TiVRuSn in F-43m, (110) surface, 6.7 Å film | HSE06 hybrid DFT (remark: doubtful: it includes the strain energy of another functional's geometry) | surface formation energy: 2.13 J m⁻²
P63/mmc WSe2(0001) on Fm-3m K2O(111) | r2SCAN+rVV10 | work of separation per unit area: 0.33 J m⁻² | shortest nearest-neighbour distance across the interface: 3.24 angstrom | interface dipole: 2.07 eV
B$_{2}$H$_{2}$In$_{2}$O$_{18}$P$_{4}$Rb$_{2}$ in P-1 | r2SCAN meta-GGA | bulk modulus B: 63 GPa
LaCrCl2F4 in I4/mmm, spins alternating (110) planes | r2SCAN meta-GGA | largest on-site spin moment: 2.538 μB | total energy with respect to the ferromagnetically initialized calculation: -1.10 meV per Cr atom
AgTe$_{4}$Ti$_{2}$ in P-1 | r2SCAN+rVV10 | elastic constant C$_{44}$: 23.6 GPa | elastic constant C$_{55}$: 15.3 GPa | elastic constant C$_{66}$: 31.6 GPa | elastic constant C$_{14}$: 2.6 GPa | elastic constant C$_{15}$: -2.4 GPa | elastic constant C$_{16}$: 2.5 GPa
HgCd3Se4 in P-43m | r2SCAN+rVV10 | volume per atom: 28.5 Å3/atom
N$_{2}$NbO$_{2}$Ta in C2/m | r2SCAN meta-GGA | hole effective mass along the b axis: 1.4 m_0 | hole effective mass at 13 degrees from the crystallographic c direction: 2.5 m_0 | valence-band hole effective mass at an angle of 13° to the reciprocal axis a*: 5.1 m_0
Au$_{3}$La in P6$_{3}$/mmc | r2SCAN meta-GGA | bandgap calculated with spin–orbit coupling (SOC): 0.00 eV
CeN$_{6}$Sr$_{3}$Th$_{2}$ in C2/m | r2SCAN meta-GGA | average QTAIM charge of Sr: 1.44 e | average QTAIM charge of Ce: 1.99 e | average QTAIM charge of Th: 2.34 e | average QTAIM charge of N: -1.83 e
Au4Al3Sn in Pmm2 | r2SCAN meta-GGA | ρλ along the worst axis: 19.0 ×10⁻¹⁶ Ω m²
NaAg2AuCl8 in P2/m | r2SCAN+rVV10 | theoretical E$_{gap}$: 0.63 eV
Al$_{2}$SrZn in Cmcm | r2SCAN meta-GGA (remark: metallic, and in good metals electrons carry most of the heat) | B/G: 1.49 | longitudinal wave velocity: 4.93 km/s | speed of sound (transverse waves): 2.94 km/s | mean sound velocity v$_{m}$: 3.25 km/s | Θ$_{D}$: 342 K | minimum lattice thermal conductivity: 0.75 W/(m·K)
Ca$_{2}$O$_{6}$RhSc in P2$_{1}$/c | r2SCAN meta-GGA | B/G: 2.10 | longitudinal wave velocity: 7.74 km/s | speed of sound (transverse waves): 4.18 km/s | mean sound velocity v$_{m}$: 4.66 km/s | Θ$_{D}$: 610 K | minimum lattice thermal conductivity: 1.7 W/(m·K)
G-phase Ge$_{7}$Ni$_{16}$Sc$_{6}$ | r2SCAN meta-GGA | volume per atom: 13.3 Å3/atom
Mg$_{4}$STe$_{3}$ in Amm2 | r2SCAN+rVV10 | formation energy from the elements: -1.15 eV per atom
P-Ti$_{3}$AlC (100) on cubic InSb (100) | r2SCAN+rVV10 | shortest nearest-neighbour distance across the interface: 2.76 angstrom | interface dipole: 0.28 eV
CrMg$_{2}$O$_{6}$W in P2$_{1}$/c | HSE06 hybrid DFT | theoretical E$_{gap}$: 0.99 eV
InO$_{6}$RbSe$_{2}$ in Pnma | r2SCAN meta-GGA | upper limit of the phonon spectrum: 850 cm⁻¹ | maximum ω$_{LO}$(Γ): 850 cm⁻¹ | average phonon frequency ⟨ω⟩: 329 cm⁻¹ | Debye temperature from the first moment of the phonon density of states: 631 K | max. phononic bandgap width: 141 cm⁻¹ | phonon zero-point energy E$_{ZP}$: 61.2 meV/atom
S$_{3}$Zr in P2$_{1}$/m | r2SCAN+rVV10 | % change in a per 1% change in cell volume: 0.24 | relative change in lattice constant b (%) for a volume expansion of 1%: 0.12 | Δc/c$_{0}$ in percent at a ΔV/V$_{0}$ of 1%: 0.65
RbKTeF6 in P3, neutral Cu interstitial, 27-atom cell | r2SCAN meta-GGA | M$_{tot}$ per cell: 1 μB | largest on-site spin moment: 0.514 μB
Sr2GeO4 in P21/m | HSE06 hybrid DFT | volume per atom: 15.9 Å3/atom
BaTe in P6$_{3}$/mmc | r2SCAN+rVV10 | minimum barium–tellurium bond distance d$_{min}$: 3.52 angstrom
B19 IrMo | r2SCAN meta-GGA | principal EFG component V$_{zz}$ at the Mo site: -5.30 ×10²¹ V/m² | Mo-site field-gradient asymmetry parameter: 0.27 | size of the Mo NMR quadrupolar coupling C$_{Q}$: 2.82 MHz | highest nuclear quadrupole resonance frequency of molybdenum: 0.833 MHz
CdCsSe$_{2}$Tl in C2/m | r2SCAN+rVV10 | minimum cadmium–selenium bond distance d$_{min}$: 2.66 angstrom | minimum thallium–selenium bond distance d$_{min}$: 2.96 angstrom | minimum cesium–selenium bond distance d$_{min}$: 3.58 angstrom
BaBi$_{2}$MgSr in Cmc2$_{1}$, n-type carriers | r2SCAN with spin–orbit coupling (remark: The undoped crystal's own electrons and holes change the coefficient by 10 μV/K or more up to 10¹⁹ per cm³ at 600 K and up to 10¹⁹ at 900 K, and the second set's often at heavier doping and lower temperature too. Those values hang on the gap, and on giving electrons and holes the same relaxation time. r2SCAN usually makes a gap too narrow. HSE06 gives these bands a gap of 0.32 eV) | thermopower at 900 K for a doping level of 1e+18 cm⁻³: -56 μV K⁻¹ | thermopower at 900 K for a doping level of 1e+19 cm⁻³: -197 μV K⁻¹ | thermopower at 900 K for a doping level of 1e+20 cm⁻³: -156 μV K⁻¹
CaCe$_{2}$N$_{4}$Th in I4/mmm, (001)-oriented surface | r2SCAN meta-GGA | surface formation energy: 0.87 J m⁻²
FeN in Pmmn | r2SCAN meta-GGA | m*$_{DOS}$ (electrons): 3.5 m_0 | conduction band effective density of states N$_{c}$ at 300 K: 1.7e+20 cm⁻³ | splitting between the lowest CB and the next like-spin CB: 0.00 eV | hole eff. mass: 1.4 m_0 | hole DOS effective mass: 2.5 m_0 | effective density of states in the valence band at 300 K: 9.9e+19 cm⁻³
AlCuPt$_{2}$ in Cmmm | HSE06 hybrid DFT (remark: without LO-TO splitting) | top zone-centre optical mode: 264 cm⁻¹
Ca2Au6Ge3 in P-62m | r2SCAN meta-GGA | bulk modulus B: 82 GPa
Na2Te in Fm-3m, electrons | r2SCAN with spin–orbit coupling | maximum PF/τ at 300 K: 2.0 ×10¹⁰ W/(m K² s) | maximum PF/τ at 600 K: 5.5 ×10¹⁰ W/(m K² s) | maximum PF/τ at 900 K: 10 ×10¹⁰ W/(m K² s)
Y2GeTaN5 in Cmc21 | r2SCAN meta-GGA | m*$_{DOS}$ (electrons): 0.53 m_0 | conduction band effective density of states N$_{c}$ at 300 K: 9.7e+18 cm⁻³ | CB1–CB2 separation: 1.02 eV | hole eff. mass: 0.86 m_0 | hole DOS effective mass: 0.90 m_0 | effective density of states in the valence band at 300 K: 2.2e+19 cm⁻³
MgPdSn$_{2}$ in Cmcm | r2SCAN meta-GGA | Drude plasma frequency: 5.31 eV | v$_{F}$,rms: 8.31 ×10⁵ m/s | ρ$_{0}$ × λ: 15.5 ×10⁻¹⁶ Ω m² | minimum plasma frequency: 5.11 eV | max. plasma freq.: 5.63 eV | ρλ product along the best axis: 13.4 ×10⁻¹⁶ Ω m²